Calculated properties

Within r²SCAN+rVV10, RbLiMnSe2 [I-4m2] is found to have a number of electrons in occupied 4p states per Rb atom of 6.0, a band center ε_4p − E_VBM of occupied Rb states of -10.96 eV, a number of electrons in occupied 3d states per Mn atom of 5.4, a band center ε_3d − E_VBM of occupied Mn states of -2.53 eV, a number of electrons in occupied 4p states per Se atom of 5.2 and a band center ε_4p − E_VBM of occupied Se states of -2.16 eV.
Within DFT (r2SCAN), tetragonal intermetallic Fe3Pt4Cu [P4/mmm] is found to have a magnetic moment per atom of 1.37 μ_B/atom.
Within DFT (PBEsol), LuZnPO [R-3m] is found to have an incompressibility of 114 GPa.
Within HSE06 + SOC, holes in Bi4Ta2O11 [P-1] is found to have a thermoelectric power at 900 K and a carrier density of 1e+18 cm⁻³ of 783 uV/K, a thermoelectric power at 900 K and a carrier density of 1e+19 cm⁻³ of 585 uV/K, a thermoelectric power at 900 K and a carrier density of 1e+20 cm⁻³ of 386 uV/K and a thermoelectric power at 900 K and a carrier density of 1e+21 cm⁻³ of 187 uV/K.
monoclinic intermetallic Mn5Al [P2/m] was studied in DFT (r2SCAN), where its E_form equals -0.10 eV per atom.
Se-site Sb in orthorhombic Ge4Se9 [Pca2_1] (crystallographic site 4a located at 0.15, 0.34, 0.48) was studied in hybrid DFT (HSE06), where its ZPL (h⁺ capture at q = -1) equals 1.73 eV, its relaxation energy for hole capture in charge state -1 equals 0.30 eV, its average phonon energy for hole capture in charge state -1 equals 26 meV, its classical hole capture barrier from the configuration coordinate diagram (initial charge -1) equals 1.73 eV, its PL peak position for radiative hole capture by the -1 charge state equals 1.43 eV and its PL FWHM (300 K, hole capture, initial charge -1) equals 0.30 eV.
Within r²SCAN, from the Fermi surface, rhombohedral BiCdIn2O6 (bismuth cadmium indium oxide) [R3] is found to have an average plasma frequency of 1.36 eV.
Within DFT (r2SCAN), hexagonal intermetallic ScCu2Zn [P6_3/mmc] is found to have a main component Vzz of the EFG tensor at Sc of -1.82 ×10²¹ V/m², an electric field gradient asymmetry η at the scandium nucleus of 0.00, a Sc quadrupolar coupling magnitude of 9.66 MHz, a maximum scandium nuclear quadrupole resonance (NQR) frequency of 2.07 MHz, a main component Vzz of the EFG tensor at Cu of -0.50 ×10²¹ V/m² and an electric field gradient asymmetry η at the copper nucleus of 0.00.